Formula & Space group & Method & Remark & Result \\
\hline
intermetallic MnPd2Ni & P4/mmm & PET-OMat-S (machine-learned potential) & not the ground state & unit cell volume 56.27 Å³; number of formula units Z 1 \\
lithium palladium hydride Li4PdH4 & I4/mmm & DFT-r2SCAN & - & unit cell volume (18 atoms) 164.3 Å³; volume per atom 9.130 Å³ \\
lithium lanthanum carbide LiLaC4 & C2 & DFT-r2SCAN & - & unit cell volume 202.1 Å³; number of formula units Z 2 \\
NiGeO2 & P4/nmm & rev-vdW-DF2 & - & unit cell volume 101.9 Å³; number of formula units Z 2 \\
calcium cadmium titanium oxide CaCdTi4O8 & Amm2 & DFT-r2SCAN & - & unit cell volume 298.2 Å³; number of atoms in the cell 28 \\
intermetallic MoCuAl & P4/nmm & OFR2 & - & unit cell volume 83.31 Å³; number of formula units Z 2 \\
ordered GaTe0.5S0.5 & P6_3mc & r²SCAN+D3(BJ) & - & unit cell volume (8 atoms) 206.7 Å³ \\
titanium diselenide (TiSe2) & Pbcn & MACE-MPA-0 (machine-learned potential) & - & unit cell volume (12 atoms) 268.4 Å³ \\
Mg3CdO4 & Pm & PW91 & - & unit cell volume 107.8 Å³; number of formula units Z 1 \\
HfZr3Nb4N4 & I4mm & DFT-PBEsol & - & unit cell volume 337.0 Å³; number of atoms in the cell 24 \\
TiZrC2 & P4/mmm & DFT-PBEsol & - & unit cell volume 45.65 Å³; number of formula units Z 1 \\
barium molybdenum oxide Ba2MoO4 & Immm & r²SCAN+U & - & unit cell volume 221.3 Å³; number of formula units Z 2; volume per atom 15.81 Å³ \\